Calculated properties

monoclinic ordered Ga0.75Al0.25As0.5P0.25Sb0.25 (Pm) by PET-OMat-S (machine-learned potential) → unit cell volume 195.2 Å³, number of atoms in the cell 8
hexagonal Ru3 Si2 Th1 (P6/mmm) by r2SCAN → unit cell volume 98.16 Å³, number of atoms in the cell 6
tetragonal Bi1 La1 O2 Y1 (I4mm) by r2SCAN → unit cell volume (10 atoms) 218.8 Å³, volume per atom 21.88 Å³
triclinic K2 S1 Sb2 Se3 (P1) by r2SCAN+rVV10 → unit cell volume 250.9 Å³, number of formula units Z 1
tetragonal ordered CdS0.25Se0.25Te0.5 (P-4m2) by PBEsol → unit cell volume 242.0 Å³, number of atoms in the cell 8, volume per atom 30.24 Å³
orthorhombic Al1 N1 O1 Zn1 (Pmc21) by HSE06 → unit cell volume 88.68 Å³, number of formula units Z 2
cubic MgZrF6 by HSE06 → unit cell volume 510.2 Å³, number of formula units Z 4, volume per atom 15.94 Å³
TlGeP (P3m1) by PBEsol → unit cell volume 154.1 Å³, number of atoms in the cell 6